Simulation summary

Within DFT-HSE06, trigonal barium disilicide (P3̄m1, trigonal) is found to have a cell volume (3 atoms) of 76.22 Å³.

Pt₂MoO₄ (P2/c, monoclinic) was studied in DFT-r2SCAN, where its unit cell volume (14 atoms) equals 173.2 Å³.

CdZn₄O₅ (I4̄m2, tetragonal) was studied in DFT-r2SCAN, where its cell volume V (20 atoms) equals 253.6 Å³.

Within DFT-PBEsol, PdIn₂Te₃ (P3̄m1, trigonal) is found to have a unit cell volume of 156.5 Å³, a number of atoms in the cell of 6 and a volume per atom of 26.08 Å³.